Calculations on LaFe2AlO6 (Imm2) with HSE03 (remark: another spin order may be lower) yield a magnetic moment per formula unit of 10.0 μB. With DFT-r2SCAN, we obtain for HfTa3Ge4As3Se (P4mm) a magnetic moment per formula unit of 0.00 μB. With revTPSS, we obtain for MgZn2-type BaMg2 a magnetic moment per formula unit of 0.00 μB. With r2SCAN+rVV10, we obtain for marcasite-type iron diselenide (Pnnm) a magnetic moment per formula unit of 0.00 μB. Calculations on GeMn2O4 (Fd-3m) with AM05 (remark: not the ground state) yield a magnetic moment per formula unit of 9.81 μB. With PBE+U, we obtain for Ni2Tc2O7 (I41/amd) a magnetic moment per formula unit of 0.00 μB. With DFT (LDA), we obtain for Fe6AlGaSi4 (P6/mmm) (remark: another spin order may be lower) a magnetic moment per formula unit of 8.60 μB. Calculations on SrHf15Si16 (Cm) with DFT-r2SCAN yield a magnetic moment per formula unit of 0.00 μB.